Simulation summary

Y2Ir2Cu (Immm) by DFT-PBEsol -> unit-cell volume 190.4 Å³, number of atoms in the cell 10, volume per atom 19.04 Å³
lutetium(III) oxide (R3̄c) by DFT (r2SCAN) -> unit-cell volume (hexagonal axes) 407.8 Å³, number of formula units Z 6, volume per atom 13.59 Å³
thorium monoselenide (P6₃/mmc) by DFT (r2SCAN) -> unit cell volume (Z = 2) 105.8 Å³
ZrRhPdAl (F4̄3m) by PET-MAD-S 1.6 (machine-learned potential) -> unit-cell volume (Z = 4) 257.3 Å³
RbLi₂LaCl₆ (R3̄) by SevenNet-l3i5 (machine-learned potential) -> unit-cell volume (hexagonal axes) 954.5 Å³, number of formula units Z 3
PtRu6CuAl8 (Pmmm) by DFT (LDA) -> cell volume (16 atoms) 208.8 Å³, volume per atom 13.05 Å³
Se₂Cl (C2/m) by r2SCAN+D3(BJ) -> volume of the conventional unit cell (12 atoms) 308.2 Å³, volume per atom 25.68 Å³
Fe₃MnNi₈ (C2/m) by MACE-MPA-0 (machine-learned potential) -> cell volume (24 atoms) 271.6 Å³, volume per atom 11.32 Å³